When NiBi3 [Pnma] is calculated with r2SCAN+rVV10, the Ni RMS displacement per axis at 0 K is 0.047 Å and the Bi RMS displacement per axis at 0 K is 0.041 Å.